1. K2InGaF6 (R-3): r2SCAN E_form -2.77 eV atom⁻¹
2. orthorhombic ScAuAl2 (Cmcm, #63): r2SCAN E_form -0.67 eV atom⁻¹
3. Heusler Ru2MnGa (Fm-3m): r2SCAN E_form -0.34 eV atom⁻¹
4. trigonal CuScTe2 (P3m1, #156): HSE06 E_form -0.96 eV atom⁻¹
5. monoclinic CaBO2(OH) (P2_1/c, #14): r2SCAN E_form -2.58 eV atom⁻¹
6. orthorhombic BaCdAu2Zn (F222, #22): SevenNet-l3i5 (machine-learned potential) E_form -0.52 eV atom⁻¹
7. orthorhombic AsBi3Se2Te4 (Imm2, #44): PET-MAD-S 1.6 (machine-learned potential) E_form -0.03 eV atom⁻¹
8. GaSb: HSEsol E_form -0.23 eV atom⁻¹; vs experiment: formation enthalpy = -42 kJ/mol, or -0.218 eV/atom (cubic)